{"formula": "CsH2PO2", "sg": "Pnma", "case": "holes", "xc": "HSE06 with spin–orbit coupling", "remark": "The holes are so heavy that they may hop rather than move in bands, which the calculation assumes", "Seebeck coefficient at 900 K (doping 1e+18 per cm³) [μV/K]": 822, "Seebeck coefficient at 900 K (doping 1e+19 per cm³) [μV/K]": 624, "Seebeck coefficient at 900 K (doping 1e+20 per cm³) [μV/K]": 425, "Seebeck coefficient at 900 K (doping 1e+21 per cm³) [μV/K]": 225}
{"formula": "cesium hydrogen selenate (CsHSeO4)", "sg": "#14", "case": "electrons in the conduction band", "xc": "HSE06 with spin–orbit coupling", "Seebeck coefficient at 900 K (doping 1e+18 per cm³) [μV/K]": -560, "Seebeck coefficient at 900 K (doping 1e+19 per cm³) [μV/K]": -363, "Seebeck coefficient at 900 K (doping 1e+20 per cm³) [μV/K]": -177}
{"formula": "hexagonal lanthana", "case": "positive charge carriers (holes)", "xc": "r2SCAN with spin–orbit coupling", "Seebeck coefficient at 900 K (doping 1e+18 per cm³) [μV/K]": 878, "Seebeck coefficient at 900 K (doping 1e+19 per cm³) [μV/K]": 680, "Seebeck coefficient at 900 K (doping 1e+20 per cm³) [μV/K]": 482, "Seebeck coefficient at 900 K (doping 1e+21 per cm³) [μV/K]": 285}
{"formula": "AsCuIn2S2", "sg": "#119", "case": "positive charge carriers (holes)", "xc": "r2SCAN with spin–orbit coupling", "remark": "The undoped crystal's own electrons and holes change the coefficient by 10 μV/K or more up to 10¹⁹ per cm³ at 300 K, up to 10²⁰ at 600 K and up to 10²⁰ at 900 K, and the second set's often at heavier doping and lower temperature too. Those values, of which some even have their sign reversed, hang on the overlap, and on giving electrons and holes the same relaxation time. r2SCAN can close a real gap", "Seebeck coefficient at 900 K (doping 1e+18 per cm³) [μV/K]": -54, "Seebeck coefficient at 900 K (doping 1e+19 per cm³) [μV/K]": -39, "Seebeck coefficient at 900 K (doping 1e+20 per cm³) [μV/K]": 121, "Seebeck coefficient at 900 K (doping 1e+21 per cm³) [μV/K]": 165}
{"formula": "bismuth tantalum oxide (Bi7Ta3O18)", "sg": "#1", "case": "positive charge carriers (holes)", "xc": "r2SCAN with spin–orbit coupling", "remark": "The holes are so heavy that they may hop rather than move in bands, which the calculation assumes", "Seebeck coefficient at 900 K (doping 1e+18 per cm³) [μV/K]": 721, "Seebeck coefficient at 900 K (doping 1e+19 per cm³) [μV/K]": 523, "Seebeck coefficient at 900 K (doping 1e+20 per cm³) [μV/K]": 324, "Seebeck coefficient at 900 K (doping 1e+21 per cm³) [μV/K]": 120}
{"formula": "mercury zinc sulfide (Hg2ZnS3)", "sg": "#36", "case": "positive charge carriers (holes)", "xc": "r2SCAN with spin–orbit coupling", "remark": "The undoped crystal's own electrons and holes change the coefficient by 10 μV/K or more up to 10¹⁸ per cm³ at 600 K and up to 10¹⁹ at 900 K, and the second set's often at heavier doping and lower temperature too. Those values, of which some even have their sign reversed, hang on the gap, and on giving electrons and holes the same relaxation time. r2SCAN usually makes a gap too narrow. HSE06 gives these bands a gap of 1.25 eV", "Seebeck coefficient at 900 K (doping 1e+18 per cm³) [μV/K]": -44, "Seebeck coefficient at 900 K (doping 1e+19 per cm³) [μV/K]": 475, "Seebeck coefficient at 900 K (doping 1e+20 per cm³) [μV/K]": 312, "Seebeck coefficient at 900 K (doping 1e+21 per cm³) [μV/K]": 140}
{"formula": "Cd(C4H3N2Cl)2(SCN)2", "sg": "#2", "case": "electrons in the conduction band", "xc": "r2SCAN with spin–orbit coupling", "Seebeck coefficient at 900 K (doping 1e+18 per cm³) [μV/K]": -749, "Seebeck coefficient at 900 K (doping 1e+19 per cm³) [μV/K]": -551, "Seebeck coefficient at 900 K (doping 1e+20 per cm³) [μV/K]": -353, "Seebeck coefficient at 900 K (doping 1e+21 per cm³) [μV/K]": -157}
{"formula": "mercury zinc selenide (HgZn2Se3)", "sg": "#9", "case": "electrons in the conduction band", "xc": "HSE06 with spin–orbit coupling", "Seebeck coefficient at 900 K (doping 1e+18 per cm³) [μV/K]": -354, "Seebeck coefficient at 900 K (doping 1e+19 per cm³) [μV/K]": -173}
{"formula": "intermetallic YCuPb", "sg": "#186", "case": "positive charge carriers (holes)", "xc": "r2SCAN with spin–orbit coupling", "remark": "The undoped crystal's own electrons and holes change the coefficient by 10 μV/K or more up to 10²⁰ per cm³ at 300 K, up to 10²⁰ at 600 K and up to 10²¹ at 900 K, and the second set's often at heavier doping and lower temperature too. Those values, of which some even have their sign reversed, hang on the overlap, and on giving electrons and holes the same relaxation time. r2SCAN can close a real gap. HSE06 gives these bands no gap", "Seebeck coefficient at 900 K (doping 1e+18 per cm³) [μV/K]": -35, "Seebeck coefficient at 900 K (doping 1e+19 per cm³) [μV/K]": -35, "Seebeck coefficient at 900 K (doping 1e+20 per cm³) [μV/K]": -32, "Seebeck coefficient at 900 K (doping 1e+21 per cm³) [μV/K]": 19}
{"formula": "Cu3NbSSe3", "sg": "#160", "case": "positive charge carriers (holes)", "xc": "r2SCAN with spin–orbit coupling", "Seebeck coefficient at 900 K (doping 1e+18 per cm³) [μV/K]": 736, "Seebeck coefficient at 900 K (doping 1e+19 per cm³) [μV/K]": 538, "Seebeck coefficient at 900 K (doping 1e+20 per cm³) [μV/K]": 343, "Seebeck coefficient at 900 K (doping 1e+21 per cm³) [μV/K]": 165}
{"formula": "Au2BaSSe3Si", "sg": "#1", "case": "positive charge carriers (holes)", "xc": "r2SCAN with spin–orbit coupling", "remark": "The undoped crystal's own electrons and holes change the coefficient by 10 μV/K or more up to 10¹⁸ per cm³ at 900 K, and the second set's often at heavier doping and lower temperature too. Those values hang on the gap, and on giving electrons and holes the same relaxation time. r2SCAN usually makes a gap too narrow. HSE06 gives these bands a gap of 1.41 eV", "Seebeck coefficient at 900 K (doping 1e+18 per cm³) [μV/K]": 546, "Seebeck coefficient at 900 K (doping 1e+19 per cm³) [μV/K]": 361, "Seebeck coefficient at 900 K (doping 1e+20 per cm³) [μV/K]": 174, "Seebeck coefficient at 900 K (doping 1e+21 per cm³) [μV/K]": 50}
{"formula": "ordered AgGaTe0.5Se1.5", "sg": "#5", "case": "positive charge carriers (holes)", "xc": "r2SCAN with spin–orbit coupling", "remark": "The undoped crystal's own electrons and holes change the coefficient by 10 μV/K or more up to 10¹⁸ per cm³ at 900 K, and the second set's often at heavier doping and lower temperature too. Those values hang on the gap, and on giving electrons and holes the same relaxation time. r2SCAN usually makes a gap too narrow. HSE06 gives these bands a gap of 1.29 eV", "Seebeck coefficient at 900 K (doping 1e+18 per cm³) [μV/K]": 446, "Seebeck coefficient at 900 K (doping 1e+19 per cm³) [μV/K]": 468, "Seebeck coefficient at 900 K (doping 1e+20 per cm³) [μV/K]": 284, "Seebeck coefficient at 900 K (doping 1e+21 per cm³) [μV/K]": 132}